compound, symmetry, functional, remark, result
zirconium vanadium oxide ZrVO3, "Pna2_1, orthorhombic", r²SCAN+U, -, unit-cell volume 226.4 Å³; number of atoms in the cell 20; volume per atom 11.32 Å³
Mg-Pd-Hg compound MgPdHg2, "I4/mmm, tetragonal", r2SCAN, -, unit cell volume (Z = 2) 147.3 Å³
barium tetrathiophosphate, "P2_1/c, monoclinic", r²SCAN+rVV10, -, unit cell volume 1333 Å³; number of atoms in the cell 52; volume per atom 25.63 Å³
barium strontium manganese oxide Ba3SrMn4O12, "P-3m1, trigonal", SevenNet-l3i5 (machine-learned potential), not the ground state, conventional cell volume 264.2 Å³; number of formula units Z 1; volume per atom 13.21 Å³
hafnium zirconium titanium nitride Hf2ZrTi2N5, "I4/mmm, tetragonal", PBEsol, -, cell volume 215.2 Å³; number of atoms in the cell 20; volume per atom 10.76 Å³
dialuminum trisulfide, "R-3c, rhombohedral", r2SCAN, -, "unit-cell volume (hexagonal axes, 30 atoms) 517.2 Å³; volume per atom 17.24 Å³"
platinum germanide Pt8Ge, "I4/mmm, tetragonal", r2SCAN, -, unit cell volume (18 atoms) 273.6 Å³
lanthanum nickel boride La3Ni7B2, "R-3m, rhombohedral", r2SCAN, -, conventional cell volume (hexagonal axes) 509.0 Å³; number of atoms in the cell 36; volume per atom 14.14 Å³